Computed values

Crystal, Space group, System, Theory, Lattice thermal conductivity κ_L [W m⁻¹ K⁻¹], κ_L (isotopically pure) [W m⁻¹ K⁻¹], Phonon thermal conductivity κ_ph in grains of size 100 nm [W m⁻¹ K⁻¹], Lattice thermal diffusivity [mm²/s], Isochoric heat capacity per unit volume [MJ/(m³ K)], Heat-capacity-weighted anharmonic linewidth (% of frequency)
La2Si3O9, P63/m, at 600 K, r²SCAN, 1.7, 1.7, 1.6, 0.69, 2.51, 4.4